First-principles data

Q: What does DFT (r2SCAN) give for hexagonal SnTaSe2 (P-6m2)?
A: The volume of the unit cell (Z = 1) is 94.56 Å³.

Task: estimate the DFT (r2SCAN) result for tetragonal Ni4Ag5 (I4/mmm).
Answer: volume of the unit cell 258.7 Å³ and number of atoms in the cell 18

Task: estimate the WC result for fcc calcium (Fm-3m).
Answer: volume of the unit cell (4 atoms) 162.8 Å³

Task: estimate the DFT (r2SCAN) result for orthorhombic Sc3RuC4 (Immm).
Answer: volume of the unit cell 184.0 Å³ and number of atoms in the cell 16

Q: What does PET-OMAD-S (machine-learned potential) give for KLaSn2S6 (P4/mmm)?
A: The volume of the unit cell is 246.6 Å³ and the number of atoms in the cell is 10.

Q: What does DFT-PBEsol give for PbB2Se4 (I422)?
A: The volume of the unit cell (14 atoms) is 301.5 Å³.

Task: estimate the r2SCAN+rVV10 result for monoclinic K3Cu3Nb2Se8 (C2/c).
Answer: volume of the unit cell (64 atoms) 1716 Å³

Q: What does MS-PBEl give for trigonal WSi5C6 (P3m1)?
A: The volume of the unit cell is 130.4 Å³ and the number of formula units Z is 1.

Q: What does PET-OMat-S (machine-learned potential) give for tetragonal HgCdZn2Te4 (P-4m2)?
A: The volume of the unit cell is 263.4 Å³, the number of atoms in the cell is 8 and the volume per atom is 32.93 Å³.

Q: What does DFT-PBEsol give for orthorhombic CsRbPtBi2 (Cmcm)?
A: The volume of the unit cell is 753.2 Å³ and the number of atoms in the cell is 20.

Task: estimate the optB86b-vdW result for orthorhombic lead(II) oxide (Pmmn).
Answer: volume of the unit cell (4 atoms) 81.36 Å³

Q: What does PET-OMat-S (machine-learned potential) give for orthorhombic TiNbGe4 (Amm2)?
A: The volume of the unit cell (Z = 2) is 199.6 Å³.

Q: What does DFT-PBE give for monoclinic LuAl3O6 (Cm)?
A: The volume of the unit cell (Z = 2) is 220.7 Å³.

Q: What does DFT (r2SCAN) give for hexagonal Ir6Sn5SiB (P-62m)?
A: The volume of the unit cell (13 atoms) is 225.4 Å³.

Q: What does rVV10+U give for NaHoO2 (R-3m)?
A: The volume of the unit cell (hexagonal axes) is 168.0 Å³, the number of atoms in the cell is 12 and the volume per atom is 14.00 Å³.

Task: estimate the DFT (r2SCAN) result for tetragonal MnGaGe (I4/mmm).
Answer: volume of the unit cell 190.0 Å³ and number of formula units Z 4

Task: estimate the MS2 result for tetragonal La2Pt4InPb3 (P-4m2).
Answer: volume of the unit cell (Z = 1) 233.4 Å³ and volume per atom 23.34 Å³

Q: What does r2SCAN+rVV10 give for NiN2S2 (C2/m)?
A: The volume of the unit cell (Z = 2) is 180.4 Å³.

Task: estimate the DFT (r2SCAN) result for tetragonal Ba4In (I4/m).
Answer: volume of the unit cell 545.2 Å³, number of atoms in the cell 10 and volume per atom 54.52 Å³

Q: What does r2SCAN+rVV10 give for cubic Li2CuAl (F-43m)?
A: The volume of the unit cell is 215.7 Å³, the number of formula units Z is 4 and the volume per atom is 13.48 Å³.

Task: estimate the DFT (r2SCAN) result for rhombohedral Y4AgHg2In (R-3m).
Answer: volume of the unit cell (hexagonal axes, Z = 3) 609.3 Å³

Q: What does PET-MAD-S 1.6 (machine-learned potential) give for tetragonal AgBSe2 (I-42d)?
A: The volume of the unit cell is 306.1 Å³, the number of atoms in the cell is 16 and the volume per atom is 19.13 Å³.

Task: estimate the MS2 result for monoclinic CsInTe2 (C2/c).
Answer: volume of the unit cell 2807 Å³ and number of formula units Z 16

Q: What does DFT (r2SCAN) give for tetragonal CaFeN (P42/mmc)?
A: The volume of the unit cell (Z = 2) is 93.72 Å³.